Formula	Space group	Functional	Result
SrCaPdAg	Amm2	DFT (r2SCAN)	400–700 nm absorption cross section per volume of a sphere in water in the small-particle limit 34 μm²/μm³; 700–1350 nm absorption cross section per volume of a sphere in water in the small-particle limit 7.5 μm²/μm³
Cu<sub>3</sub>NiTe<sub>4</sub>	P-43m	DFT (r2SCAN)	mean density of states in a window of roughly ±0.2 eV centred on E<sub>F</sub> 0.633 states/eV per atom